First-principles data

[r²SCAN] La2Pt3CuGe4 (P-4m2): plasma frequency ωp = 4.69 eV, RMS Fermi velocity = 6.12 ×10⁵ m/s, figure of merit ρ0λ = 14.1 ×10⁻¹⁶ Ω m², minimum plasma frequency = 3.28 eV, maximum plasma frequency = 5.25 eV, resistivity × MFP along the best axis = 11.4 ×10⁻¹⁶ Ω m²
[r²SCAN] Sc2InAl2N5 (P-1): average electron effective mass = 0.67 m_0
[r²SCAN] LaAuAl2 (Cmcm): worst-axis ρ0λ = 33.6 ×10⁻¹⁶ Ω m²
[rVV10] HfSnS2Te2 (P3m1) (remark: without LO-TO splitting): maximum zone-center phonon frequency (no LO-TO splitting) = 281 cm^-1
[r²SCAN] zinc-blende cadmium monosulfide (F-43m), neutral Cd vacancy (VCd), Cd-rich limit: change in net magnetisation = 0.0 μB
[r²SCAN with HSE06 band edges] Ca2PtSnO6 (P2_1/c), Sb incorporated on the Sn sublattice (SbSn): no. of unpaired electrons for defect charge +1 = 0.00, no. of unpaired electrons for defect charge 0 = 1, no. of unpaired electrons for defect charge -1 = 0.00
[r²SCAN] Zr2AuGa3 (Fmmm): Zr 4d electron count per atom (filled states) = 3.1, barycentre of the filled part of the Zr 4d band referenced to the Fermi energy = -2.33 eV, Au 5d electron count per atom (filled states) = 9.5, barycentre of the filled part of the Au 5d band referenced to the Fermi energy = -5.64 eV, Ga 4s electron count per atom (filled states) = 1.0, barycentre of the filled part of the Ga 4s band referenced to the Fermi energy = -7.58 eV
[r²SCAN with HSE06 band edges] burnt lime (CaO), O self-interstitial (O_i): PL band width W(300 K) for hole capture by the -2 state = 0.65 eV
[r²SCAN+rVV10] C3H5N5 (P2_1/c): energy above the ground-state hull = 299 meV/atom, atomisation energy per atom = 4.45 eV/atom, mass density = 1.65 g/cc
[HSE06+D3(BJ)] Nb3VO10 (Pm): calculated VBM–CBM gap = 3.3 eV
[r²SCAN+rVV10] ditungsten boride (101) deposited on Zr2InN(0001): work of separation (WoS) = 5.02 J/m², shortest interatomic distance across the interface = 2.53 angstrom, contact potential Vc = -0.22 eV
[r²SCAN+rVV10 shifted to the HSE06 gap] Ca4BiSbI2 (P2/m): refractive index n at 589 nm for polarisation normal to (100) = 2.87, index of refraction for b-polarized light (589 nm) = 3.21, index of refraction along c at a wavelength of 589 nm = 3.26
[r²SCAN] K2SiAs2 (Ibam): mass density = 2.87 g/cc, energy above the convex hull of competing phases = -90 meV/atom, atomisation energy per atom = 3.01 eV/atom
[HSE] TiNiAg (I4mm): lowest optical phonon frequency at Γ (imaginary shown as negative) = 156.8 cm^-1
[r²SCAN] V4W (R-3m): real part of the dielectric constant at a wavelength of 633 nm = 1.6, imaginary dielectric function ε2(633 nm) = 24
[r²SCAN+rVV10] chrome carbide (100) deposited on hexagonal silicon nitride (10-10): shortest interatomic distance across the interface = 1.82 angstrom, interface dipole = -1.58 eV
[r²SCAN] rock-salt lutetium monosulfide: ω_max = 317 cm^-1, mean phonon frequency = 185 cm^-1, Debye temperature from the mean phonon frequency = 355 K, largest gap in the phonon spectrum = 178 cm^-1, zero-point vibrational energy (ZPVE) = 34.4 meV/atom, constant-volume specific heat capacity at 298 K = 0.221 J/g·K
[HSE] antiperovskite Li3SeF: volume per atom = 12 Å³ per atom
[r²SCAN+U] CrTiMoO6 (P-42_1m): magnetic moment = 0.0 μB/atom
[GGA-PBEsol] Al6P5As (P3m1), pressure: 1.5 GPa: lowest optical phonon frequency at Γ (imaginary shown as negative) = 54.12 cm^-1, Tr(κL)/3 at room temperature = 43.47 W m-1 K-1, κ_lat ⊥ c at room temperature = 52.10 W m-1 K-1, isotropic average of the lattice thermal conductivity tensor at room temperature in the absence of isotopic disorder = 43.47 W m-1 K-1
[r²SCAN+rVV10] Mg2Ga2Te2S3 (P-3m1): pressure coefficient of the band gap dE_g/dP = -103 meV/GPa, calculated bandgap volume deformation potential αV = 3.56 eV, calculated direct band gap deformation potential ∂Eg,dir/∂ln V = 1.13 eV, B = 34.6 GPa
[r²SCAN+U] MgCoMn3O8 (C2/m): Curie temperature (Tc) = 31 K, molecular-field ordering temperature = 65 K, paramagnetic Curie–Weiss temperature = 63 K, magnon bandwidth W = 17 meV, spin-wave stiffness constant D = 4.1 meV Å², micromagnetic exchange constant = 0.12 pJ/m
[HSE] Ba2Ca2BiAsO (I4mm): calculated VBM–CBM gap = 0.9 eV
[r²SCAN] NbMoCr4 (F-43m): unit-cell edge length a = 6.841 angstrom
[r²SCAN] Zr2FeCo (P4/mmm): volume per atom = 16 Å³ per atom
[r²SCAN+rVV10] SrCuScTe2Se (Cmcm), evaluated at temperature T = 600 K: lattice thermal conductivity = 1.2 W m-1 K-1, isotopically pure lattice thermal conductivity = 1.2 W m-1 K-1, lattice thermal conductivity at a grain size of 100 nm = 1.0 W m-1 K-1, lattice thermal diffusivity = 0.74 mm²/s, ρc_v = 1.61 MJ/(m³ K), heat-capacity-weighted mean anharmonic linewidth relative to frequency (%) = 7.2
[r²SCAN] MgHfAu2 (Fm-3m): density of states at the Fermi level = 0.48 per eV per atom
[r²SCAN, without spin-orbit coupling, over all directions] MgZn4O5 (I-4): average electron effective mass = 0.25 m_0
[r²SCAN] Ca2HfTiN4 (P2/m): cohesive energy with SOC = 5.94 eV/atom
[r²SCAN with HSE06 band edges] ZnGa2GeN4 (I-42m), Li incorporated on the Zn sublattice (LiZn) (remark: further charges may be stable): (0/-1) CTL above the VBM = 0.48 eV, (0/-1) CTL below the CBM = 2.51 eV
[r²SCAN] Sm11Ni4In9 (Cmmm): density of states at the Fermi level = 0.54 per eV per atom
[r²SCAN] Hf2Ni2Cu2InAl (P-4m2): free-carrier plasma energy without interband screening = 3.68 eV, minimum unscreened plasma energy over polarizations = 3.53 eV, energy of the lowest-lying plasmon = 14.15 eV, −ε1/ε2 at 633 nm = 0.01, solar absorptance of an opaque sample = 48 %, fraction of daylight transmitted by a 10-nm-thick film = 37 %